[r²SCAN] Ag4Zn (space group P213): r²SCAN fraction of the positive part of CTE(300 K) compensated by modes with γ_i < 0 = 0.00 %, r2SCAN full-QHA average linear CTE at 300 K = 25.2 ×10⁻⁶ K⁻¹, mean linear CTE mismatch with 21 × 10⁻⁶/K at 300 K (r2SCAN) = 0.1 ×10⁻⁶ K⁻¹